Compound, Symmetry, Case, Theory, Remark, Result
Rh2Al9, P2_1/c, "Va_Rh^{0}, under rhodium-rich conditions", DFT (r2SCAN), -, unrelaxed formation energy 4.22 eV; change of net moment 0.0 μB
double perovskite Ba2MgUO6, -, "Va_Mg^{0}, under magnesium-rich conditions", DFT (r2SCAN), -, unrelaxed formation energy 10.05 eV; change of net moment 2 μB
zinc-blende GaN, -, "Va_Ga^{0}, under gallium-rich conditions", DFT (r2SCAN), -, unrelaxed formation energy 7.94 eV; change of net moment 3 μB
CrCoSi, Pnma, "neutral Co vacancy, Co-rich", DFT (r2SCAN), -, unrelaxed formation energy 2.42 eV
Sc2GeTe4, C2/m, "neutral Te vacancy, site 4i at 0.12 0 0.46, Te-rich", r2SCAN+rVV10, -, unrelaxed formation energy 3.52 eV; change of net moment 0.0 μB
CaTi5O11, Pnma, "Va_Ti^{0}, 8d (0.23, 0.58, 0.5), Ti-rich chemical potentials", DFT (r2SCAN), -, unrelaxed formation energy 17.34 eV; change of net moment 2 μB
Sn2P2S6, P21/c, "neutral P vacancy, P-rich", DFT (r2SCAN), "Another defect let the crystal relax to a form that is 5 meV per atom lower, so the crystal is unstable at 0 K, and these numbers are for the undistorted form", unrelaxed formation energy 6.58 eV; change of net moment 1 μB
chalcopyrite CuAlS2, -, "Va_Al^{0}, under aluminum-rich conditions", DFT (r2SCAN), -, unrelaxed formation energy 5.08 eV